1. P4/mmm NbRu(111) on Cmc21 Cs2S3(110): r²SCAN+rVV10 with HSE06 band edges (remark: this method failed a lab check: a barrier's change between two metals on one substrate) electron barrier 1.77 eV, hole barrier 0.65 eV